Computed values

r2SCAN+rVV10 predicts that NaI·H₂O (Pmma) has a ΔHf of -1.23 eV atom⁻¹.

r²SCAN predicts that SrPd₄P₂ (P4₂/mnm) has a bulk resistivity times mean free path along the axis where the product is largest of 23.2 ×10⁻¹⁶ Ω m².

r2SCAN+rVV10 predicts that Sr₂RhSb₂ (C2/m) has a Vzz(Rh) of 3.27 ×10²¹ V/m² and a quadrupole asymmetry parameter for rhodium of 0.53.

PET-MAD-S 1.6 (machine-learned potential) gives La₂Ti₄Pd₃Rh (Amm2) (remark: doubtful: it relaxed to a cell whose proportions differ from the given one's by over 8%) a Debye temperature from elastic constants of 196.1 K.

HSE06 with spin–orbit coupling predicts that the InGaAs (50% In)/In₀.₅₆₂₅Al₀.₁₈₇₅Ga₀.₂₅As heterojunction, coherently strained to (001)-oriented InP has a conduction band offset of In₀.₅₆₂₅Al₀.₁₈₇₅Ga₀.₂₅As with respect to In₀.₅Ga₀.₅As of 0.135 eV, a valence band offset of In₀.₅Ga₀.₅As with respect to In₀.₅₆₂₅Al₀.₁₈₇₅Ga₀.₂₅As of 0.095 eV, a calculated band gap Eg of In₀.₅Ga₀.₅As of 0.652 eV and a calculated band gap Eg of In₀.₅₆₂₅Al₀.₁₈₇₅Ga₀.₂₅As of 0.882 eV.

r2SCAN+rVV10 shifted to the HSE06 gap gives CsRb₂As (P6₃/mmc) a calculated absorption onset energy minus bandgap of 0.21 eV, a direct-transition absorption onset at α = 10 × 10⁴ cm⁻¹ of 1.50 eV, a direct absorption coefficient at 589 nm of 12 per μm and an ideal solar cell efficiency for a 0.5 μm thick absorber with direct absorption only of 5.8 %.

r2SCAN+rVV10 predicts that Fr₄HfPo₄ (I-42m) has an E_above_hull of 0.0 meV per atom, a volumetric mass density of 6.41 g/cc and a formation energy per atom including spin-orbit coupling of -0.913 eV atom⁻¹.

PBEsol predicts that a slab cut parallel to the (100) plane of BaMnFeP₂ (~8 Å thick, outermost Mn replaced by V) has a DOS within ~0.2 eV of EF of 0.715 states/eV per atom, a spin polarisation near the Fermi level of -20.76 % and a maximum site-projected spin moment of 1.879 μ_B.

r²SCAN gives CuIn₂PS₂ (I-4m2) (600 K) a median free path of the heat carriers of 79 nm, a median heat-carrier speed of 2.3 km/s and a median phonon scattering time for heat-carrying modes of 34 ps.

r2SCAN+rVV10 shifted to the HSE06 gap predicts that C₁₄H₁₀CdN₆O₆ (C2/c) has a direct-transition absorption onset at α = 1 × 10⁴ cm⁻¹ of 3.29 eV, a calculated absorption onset energy minus bandgap of 0.02 eV, a direct-transition absorption onset at α = 10 × 10⁴ cm⁻¹ of 3.34 eV, a direct absorption coefficient at 589 nm of 0.00 per μm and an ideal solar cell efficiency for a 0.5 μm thick absorber with direct absorption only of 1.7 %.

HSE06 predicts that Ba₃AlN₃ (P-1) has an average volume per atom of 21.2 A^3/atom.

r2SCAN+rVV10 gives amorphous Si61Sr39 oxide (remark: a learned potential made the glass) a harmonic lattice specific heat CV at 100 K of 0.250 J g⁻¹ K⁻¹, a harmonic lattice specific heat CV at 150 K of 0.359 J g⁻¹ K⁻¹, a harmonic lattice specific heat CV at 200 K of 0.444 J g⁻¹ K⁻¹, a harmonic lattice specific heat CV at 250 K of 0.512 J g⁻¹ K⁻¹, a harmonic lattice specific heat CV at 300 K of 0.567 J g⁻¹ K⁻¹ and a harmonic lattice specific heat CV at 400 K of 0.648 J g⁻¹ K⁻¹.

r2SCAN+rVV10 gives NbOF3 (Aem2) (at 300 K) an a-axis lattice thermal conductivity of a single 100 nm grain of 4.0 W/mK, a lattice thermal conductivity along the b axis within a single 100 nm grain of 1.3 W/mK and a lattice thermal conductivity κL of an individual 100 nm crystallite along the c axis of 5.6 W/mK.

LDA predicts that Sr3S2Se (P-3m1) has a min. optical phonon freq. at Γ (imag. as negative) of 88.93 cm^-1.

HSE06 predicts that the (0001) surface of BaCa2V2O8 (R-3) (ending in Ca over 3 O, from the bulk band edges) has a CBM depth below vacuum of 1.12 eV.

r2SCAN+rVV10 gives cesium hexabromoselenate (Fm-3m) a Vzz(Cs) of 0.00 ×10²¹ V/m², a Vzz(Se) of 0.00 ×10²¹ V/m², a Vzz(Br) of 47.9 ×10²¹ V/m², a quadrupole asymmetry parameter for bromine of 0.00, a magnitude of the Br quadrupole coupling constant of 357 MHz and a highest Br NQR frequency of 179 MHz.